* Fe7 Ir1 (space group P4/mmm): HSE12 calculated bandgap energy 0.0 eV
* Bi1 I6 Ir1 (space group C2): r2SCAN+rVV10 average QTAIM atomic volume of Bi 24.6 Å3, average QTAIM atomic volume of Ir 18.6 Å3, average QTAIM atomic volume of I 44.2 Å3
* Al2 Co3 Cu1 Zr2 (space group P3m1): r2SCAN rigidity modulus 70.5 GPa, elastic modulus 180 GPa, Poisson's ratio 0.28, crystal density 6.64 g/cm³, bulk modulus −V(∂P/∂V) 134 GPa, A^U 0.05
* O1 S2 Y2 (space group P2_1/c), at T = 600 K: r2SCAN median phonon MFP for thermal transport 16 nm, median phonon group velocity (heat-carrying modes) 2.9 km/s, median τ of heat-carrying phonons 5.1 ps